First-principles data

Sb on the As site in zinc-blende InAs (at the defect's most favorable μ limit) was studied in r2SCAN+rVV10 with HSE06 band edges, where its formation energy with Fermi level at valence band top (charge 0) equals 0.18 eV.
NaBGeO4 (I-4) was studied in PBEsol (remark: doubtful), where its hole mass (harmonic mean over directions) equals 2.542 m_e.
the (100) SiTeS surface (I2₁2₁2₁) was studied in r2SCAN+rVV10, where its surface energy equals 0.61 J/m².
Within PBEsol, Cr2Pt3 (I4/mmm) is found to have a formation energy of -0.20 eV per atom.